First-principles data

crystal & symmetry & theory & remark & mixing enthalpy with respect to P21/c Sn₃O₄ and P21/c Pb₃O₄ [meV/atom] \\
\hline
Sn₅PbO₈ & P-1 & HSE06 & doubtful: it includes the strain energy of another functional's geometry & 107.1 \\